DFT results

| Compound | Space group | Functional | hot-electron lifetime at 2 eV (G0W0) [fs] | hot-electron inelastic mean free path at 2 eV calculated with G0W0 [nm] | hot-electron inelastic mean free path at 5 eV calculated with G0W0 [nm] | Quasihole lifetime at 2 eV from one-shot GW [fs] | G0W0 hole inelastic mean free path at 2 eV [nm] |
|---|---|---|---|---|---|---|---|
| Ta2Al4C5 | R-3m | G0W0@r2SCAN | 7.0 | 3.3 | 1.6 | 9.9 | 3.6 |